First-principles data

Al–N–O glass (42.9 at.% Al, 14.3 at.% N and 42.9 at.% O), Ni at the Al position, mean over sites
functional: HSE06
remark: this method missed its lab check in oxides; a learned potential made the glass
vertical trap level above the valence band edge for q = 0 → -1: 2.61 eV
vertical charge transition level below the CBM, charge 0 to -1: 1.94 eV
vertical trap level above the valence band edge for q = -1 → 0: 0.71 eV
vertical charge transition level below the CBM, charge -1 to 0: 3.99 eV
vertical trap level above the valence band edge for q = -2 → -1: 2.97 eV
vertical charge transition level below the CBM, charge -2 to -1: 1.60 eV

amorphous Si2N2O, C on O's site, mean over sites
functional: HSE06
remark: this method missed its lab check in oxides; a learned potential made the glass
vertical trap level above the valence band edge for q = -1 → 0: 0.75 eV
vertical charge transition level below the CBM, charge -1 to 0: 4.04 eV
vertical trap level above the valence band edge for q = -1 → -2: 4.26 eV
vertical charge transition level below the CBM, charge -1 to -2: 0.42 eV
vertical trap level above the valence band edge for q = -2 → -1: 1.84 eV
vertical charge transition level below the CBM, charge -2 to -1: 2.84 eV

Ta–O glass (28.6 at.% Ta and 71.4 at.% O), Ge at the Ta position, mean over sites
functional: HSE06
remark: this method missed its lab check; a learned potential made the glass
vertical trap level above the valence band edge for q = 0 → -1: 3.07 eV
vertical charge transition level below the CBM, charge 0 to -1: 1.78 eV
vertical trap level above the valence band edge for q = -2 → -1: 2.02 eV
vertical charge transition level below the CBM, charge -2 to -1: 2.86 eV
vertical trap level above the valence band edge for q = -3 → -2: 1.36 eV
vertical charge transition level below the CBM, charge -3 to -2: 3.52 eV

Zr–O glass (33.3 at.% Zr and 66.7 at.% O), Ir at the Zr position, mean over sites
functional: HSE06
remark: this method missed its lab check; a learned potential made the glass; only 2 of 6 sites gave a value
vertical trap level above the valence band edge for q = -1 → -2: 4.05 eV
vertical charge transition level below the CBM, charge -1 to -2: 1.21 eV

Hf–Si–N–O glass (18.2 at.% Hf, 18.2 at.% Si, 18.2 at.% N and 45.5 at.% O), Ag at the Si position, mean over sites
functional: HSE06
remark: this method missed its lab check in oxides; a learned potential made the glass; only 1 of 6 sites gave a value
vertical trap level above the valence band edge for q = -1 → -2: 2.68 eV
vertical charge transition level below the CBM, charge -1 to -2: 1.49 eV

Zr–Si–O glass (16.7 at.% Zr, 16.7 at.% Si and 66.7 at.% O), Cl interstitial defect, mean over sites
functional: HSE06
remark: this method missed its lab check; a learned potential made the glass; only 3 of 6 sites gave a value
vertical trap level above the valence band edge for q = +1 → 0: 5.53 eV
vertical charge transition level below the CBM, charge +1 to 0: 0.12 eV
vertical trap level above the valence band edge for q = -1 → 0: 0.16 eV
vertical charge transition level below the CBM, charge -1 to 0: 5.48 eV

amorphous InGaZnO4, Ge on Ga's site, mean over sites
functional: HSE06
remark: this method missed its lab check; a learned potential made the glass; only 2 of 6 sites gave a value
vertical trap level above the valence band edge for q = -1 → 0: 0.86 eV
vertical charge transition level below the CBM, charge -1 to 0: 1.92 eV

Ge–O glass (33.3 at.% Ge and 66.7 at.% O), Co at the Ge position, mean over sites
functional: HSE06
remark: this method missed its lab check; a learned potential made the glass
vertical trap level above the valence band edge for q = -2 → -1: 3.48 eV
vertical charge transition level below the CBM, charge -2 to -1: 1.75 eV

Al–O glass (40 at.% Al and 60 at.% O), Br interstitial defect, mean over sites
functional: HSE06
remark: this method missed its lab check; a learned potential made the glass; only 2 of 6 sites gave a value
vertical trap level above the valence band edge for q = -1 → 0: 0.26 eV
vertical charge transition level below the CBM, charge -1 to 0: 5.09 eV

La–Si–O glass (18.2 at.% La, 18.2 at.% Si and 63.6 at.% O), As at the Si position, mean over sites
functional: HSE06
remark: this method missed its lab check; a learned potential made the glass
vertical trap level above the valence band edge for q = 0 → +1: 0.95 eV
vertical charge transition level below the CBM, charge 0 to +1: 4.88 eV
vertical trap level above the valence band edge for q = 0 → -1: 4.48 eV
vertical charge transition level below the CBM, charge 0 to -1: 1.36 eV
vertical trap level above the valence band edge for q = -1 → 0: 0.46 eV
vertical charge transition level below the CBM, charge -1 to 0: 5.36 eV